cubic MnIr2Zn (space group Fm-3m); MACE-MPA-0 (machine-learned potential) (remark: not the ground state); unit cell volume 221.2 Å³; number of atoms in the cell 16
orthorhombic SnSi2Ge3 (space group Imm2); GGA-PBEsol; unit cell volume (Z = 2) 282.1 Å³
Ca2NbMoO6 (space group C2/m); r2SCAN+U; cell volume (Z = 2) 247.4 Å³
tetragonal Sr2YCu2CrO8 (space group P4/mmm); r2SCAN+U; volume of the conventional unit cell 163.2 Å³; number of atoms in the cell 14; volume per atom 11.66 Å³
tetragonal LaPtGaN (space group P4/nmm); r2SCAN meta-GGA; cell volume 141.2 Å³; number of atoms in the cell 8; volume per atom 17.65 Å³
hexagonal MgTi2B6 (space group P6/mmm); r2SCAN+SOC; unit cell volume (9 atoms) 79.10 Å³
CaZn3Si (space group Imma); r2SCAN meta-GGA; volume of the unit cell (Z = 4) 363.4 Å³
orthorhombic MgCd2S3 (space group Immm); GGA-PBEsol; volume of the conventional unit cell 228.6 Å³; number of formula units Z 2
tetragonal Sr4As2O (space group I4/mmm); GGA-PBE; unit cell volume (14 atoms) 392.4 Å³; volume per atom 28.03 Å³
rhombohedral Cd2In8SnSe3S13 (space group R3m); r2SCAN+rVV10; cell volume (hexagonal axes) 1916 Å³; number of formula units Z 3; volume per atom 23.66 Å³
PbTe2 (space group I4/mcm); HSE06 hybrid DFT; unit cell volume (12 atoms) 399.9 Å³; volume per atom 33.33 Å³
hexagonal TiIrSi (space group P-6m2); GGA-PBEsol; unit cell volume 42.38 Å³; number of atoms in the cell 3
rhombohedral Mg2RhCu3 (space group R-3m); r2SCAN+rVV10; unit cell volume (hexagonal axes, 18 atoms) 257.4 Å³
tetragonal PtGe3Se3Te (space group P4/mmm); PET-MAD-S 1.6 (machine-learned potential); unit-cell volume 172.5 Å³; number of atoms in the cell 8
orthorhombic Tl2GaCl9 (space group C2221); r2SCAN meta-GGA; cell volume V 1523 Å³; number of atoms in the cell 48
tetragonal ReAlGe (space group P4/nmm); r2SCAN meta-GGA; unit-cell volume (Z = 2) 86.22 Å³